DFT results

Task: estimate the GGA-PBEsol result for tetragonal GaScN$_2$ [P4/mmm].
Answer: unit cell volume (4 atoms) 41.88 Å³ and volume per atom 10.47 Å³

Task: estimate the r²SCAN result for tetragonal Sc$_2$LaS$_4$I [P4/mmm].
Answer: unit cell volume (Z = 1) 246.2 Å³ and volume per atom 30.78 Å³

Task: estimate the GGA-PBEsol result for tetragonal TlPO$_4$ [I$\bar{4}$].
Answer: conventional cell volume 206.7 Å³, number of atoms in the cell 12 and volume per atom 17.23 Å³

Task: estimate the r²SCAN result for rhombohedral Bi$_3$Cd$_3$La [R$\bar{3}$].
Answer: conventional cell volume (hexagonal axes, Z = 6) 1359 Å³

Q: What does r²SCAN+rVV10 give for trigonal BeHgSe$_2$ [P3]?
A: The unit cell volume is 1721 Å³ and the number of formula units Z is 19.

Task: estimate the optPBE-vdW result for tetragonal CdFrI$_2$Cl [P4/mmm].
Answer: volume of the unit cell (Z = 1) 197.7 Å³ and volume per atom 39.54 Å³

Task: estimate the r²SCAN result for VWSiC3 [P3m1].
Answer: conventional cell volume (6 atoms) 69.08 Å³ and volume per atom 11.51 Å³

Q: What does r²SCAN+rVV10 give for orthorhombic CrK$_2$P$_2$ [Ibam]?
A: The volume of the unit cell is 532.6 Å³, the number of formula units Z is 4 and the volume per atom is 26.63 Å³.